B2NP in P3m1 / PBEsol / ρ: 3.181 g/cc / mean nearest-neighbour distance: 1.689 Å / lattice constant a: 2.876 Å / c lattice constant: 4.852 Å / average first-shell bond length around the B site: 1.695 Å
KAg3HfS4 in P-43m / r²SCAN / ρ: 4.52 g/cc / E_coh: 4.00 eV per atom
La4InI5 in C2/m / optB86b-vdW / ρ: 5.57 g/cc / ΔE vs. competing phases: 44 meV atom⁻¹ / electronic density of states at the Fermi level N(EF): 0.70 per eV per atom
Ti3VFe2P3 in Amm2, no. 38 / PBE / ρ: 5.81 g/cc / ΔE vs. competing phases: 34 meV atom⁻¹ / E_coh: 5.67 eV per atom / electronic density of states at the Fermi level N(EF): 0.74 per eV per atom